Calculated properties

Compound, Symmetry, Theory, Remark, net spin moment [μB/atom]
KNa2BAs2, No. 139, r2SCAN+rVV10, -, 0.0
L12 TiAl3, Pm-3m, r²SCAN, -, 0.0
Cr3AlC, Pm-3m, r²SCAN, -, 1.4
EuPtSi, No. 187, PBE, -, 0.0
Cs4Fe2O3Te2, No. 164, HSE06, -, 0.0
RbY2CuSe4, Cmcm, r2SCAN+rVV10, -, 0.0
YPt4Ge12, No. 204, PBEsol, -, 0.0
YPt5Al2, No. 139, r²SCAN, -, 0.0
Gd3CrO5Te, No. 99, r2SCAN+U, -, 0.0
α-silver metavanadate, -, r²SCAN, -, 0.0
ZnCl2 (zinc chloride), No. 162, r²SCAN, -, 0.0
HgPSe2S, No. 2, r2SCAN+rVV10, -, 0.0
KNa2TaO4, No. 13, r²SCAN, -, 0.0
InPS4, No. 82, r²SCAN, -, 0.0
NbO2F (niobium dioxyfluoride), No. 9, r²SCAN, -, 0.0
TlBCl4, No. 88, r²SCAN, -, 0.0
NaLiMn2O4, C2/m, r2SCAN+rVV10, -, 0.0
Na5Ir2(HF2)F10, No. 5, PBEsol, -, 0.0
Na5InS4, Pmn21, r²SCAN, -, 0.0
W3TeSe5, C2/m, r2SCAN+rVV10, -, 0.0
Zr2NH2, P-3m1, r2SCAN+rVV10, -, 0.0
Li5Lu2B2, No. 187, PBE, -, 0.0
Sc2RuIr, Fm-3m, r²SCAN, -, 0.0
AgMnF4, P21/c, r²SCAN, the magnetic order is undecided, 0.7